Simulation summary

Within HSE06+D3, Sn11WS24 (R-3) is found to have a calculated band gap of 1.2 eV.
Within HSE, FeZnZr₂O₆ (R3) is found to have a calculated band gap of 3.0 eV.
Within HSE, Si₄Ge₃Sn (Cm) ((001)-plane biaxial strain: -3%, cell clamped out of plane) (remark: doubtful) is found to have a calculated band gap of 0.3 eV.
Within HSE, ZrTaB₄ (P6/mmm) (superlattice, 2/2 stacking) is found to have a calculated band gap of 0.0 eV.
Within HSE, AlNb2N3 (P63/mmc) is found to have a calculated band gap of 0.0 eV.
Within r²SCAN, Pd₄Au₅ (Immm) is found to have a calculated band gap of 0.0 eV.
Pm₂Br₅ (P2₁/m) was studied in HSE (remark: 4f levels left out), where its calculated band gap equals 0.9 eV.
NH₄Y(C₂O₄)(SO₄)·H₂O (P2₁/c) was studied in r²SCAN+rVV10, where its calculated band gap equals 3.9 eV.